First-principles data

At the DFT-r2SCAN level, rhombohedral CrVTaC2 (R3m, No. 160) shows a cell volume (hexagonal axes) of 159.7 Å³ and a number of atoms in the cell of 15.
At the DFT-r2SCAN level, YIn2 (Imma) shows a cell volume (12 atoms) of 307.6 Å³ and a volume per atom of 25.63 Å³.
According to DFT-PBE, orthorhombic FeScHf5Sb2 (Amm2, No. 38) has a cell volume of 376.8 Å³, a number of atoms in the cell of 18 and a volume per atom of 20.94 Å³.
At the r2SCAN+rVV10 level, monoclinic Pd2FeSe6 (C2/m, No. 12) shows a cell volume (18 atoms) of 383.6 Å³.
At the DFT-r2SCAN level, trigonal Sc2CsSi2Te2 (P-3m1, No. 164) shows a cell volume of 186.6 Å³, a number of atoms in the cell of 7 and a volume per atom of 26.66 Å³.
At the SevenNet-0 (machine-learned potential) level, monoclinic FeLiSrO3 (P2/m, No. 10) shows a cell volume of 166.3 Å³ and a number of atoms in the cell of 12.
At the PET-OMat-S (machine-learned potential) level, RbMg4P2Sb (P4/mmm) shows a cell volume of 218.7 Å³, a number of atoms in the cell of 8 and a volume per atom of 27.34 Å³.
At the PET-MAD-S 1.6 (machine-learned potential) level, tetragonal AlGaIn2N4 (I-42m, No. 121) shows a cell volume of 209.1 Å³ and a number of formula units Z of 2.
At the PET-OMAD-S+D3(BJ) (machine-learned potential) level, triclinic Ta2Te8ICl (P1, No. 1) shows a cell volume (12 atoms) of 322.9 Å³ and a volume per atom of 26.91 Å³.
According to r2SCAN+rVV10, orthorhombic RbH2SeI (Pmma, No. 51) has a cell volume of 312.5 Å³ and a number of formula units Z of 2.
At the DFT-PBEsol level, monoclinic MoCr2WTi2 (C2/m, No. 12) shows a cell volume of 177.9 Å³ and a number of atoms in the cell of 12.
According to DFT-PBE, rhombohedral HgBe3S2Te2 (R3m, No. 160) has a cell volume (hexagonal axes, 24 atoms) of 516.8 Å³.
According to DFT (LDA), delafossite PdCoO2 (R-3m) has a cell volume (hexagonal axes, 12 atoms) of 117.7 Å³.
According to TPSS, cubic AlN (F-43m, No. 216) has a cell volume of 84.43 Å³ and a number of formula units Z of 4.
At the r2SCAN+rVV10 level, triclinic Sn2InNaBr6 (P1, No. 1) shows a cell volume of 335.5 Å³ and a number of atoms in the cell of 10.
According to PBE+D3(BJ), trigonal SnZrS4 (P-3m1, No. 164) has a cell volume (Z = 1) of 133.0 Å³.
At the PET-OMat-S (machine-learned potential) level, tetragonal Mn2Zr (I4/mmm, No. 139) shows a cell volume of 86.23 Å³ and a number of formula units Z of 2.
According to DFT-r2SCAN, orthorhombic NiCoFeTi (Pmmm, No. 47) has a cell volume (Z = 1) of 47.52 Å³ and a volume per atom of 11.88 Å³.
At the r2SCAN+SOC level, monoclinic In2Au2S3Se (C2, No. 5) shows a cell volume of 406.7 Å³ and a number of atoms in the cell of 16.
At the DFT-PBE level, tetragonal Al2CaBaO5 (P4/mmm, No. 123) shows a cell volume (9 atoms) of 108.6 Å³.
At the r2SCAN+D3(BJ) level, orthorhombic Rb2SiP2 (Ibam, No. 72) shows a cell volume of 580.9 Å³ and a number of formula units Z of 4.
At the DFT-HSE06 level, MnScN2 (I41/amd) shows a cell volume of 338.2 Å³ and a number of formula units Z of 8.
According to EAM (force field), tetragonal Cu2AgPt (P4/mmm, No. 123) (remark: doubtful: it relaxed to a cell whose proportions differ from the given one's by over 8%) has a cell volume of 55.10 Å³, a number of formula units Z of 1 and a volume per atom of 13.78 Å³.
According to MACE-MPA-0 (machine-learned potential), monoclinic ZnTeO4 (P2/c, No. 13) has a cell volume of 140.8 Å³ and a number of atoms in the cell of 12.